Q: What does a hydrogen-like model (on r²SCAN+rVV10's band mass) give for a sodium atom occupying a cadmium lattice site (NaCd) in HgCdTeS in R3m, No. 160 (remark: a hydrogen-like estimate)?
A: The defect acceptor charge transition level (CTL) relative to EV from the HSE06 hybrid functional is 0.05 eV and the min(ET − EV, EC − ET) for the deepest defect level in HSE06 is 0.05 eV.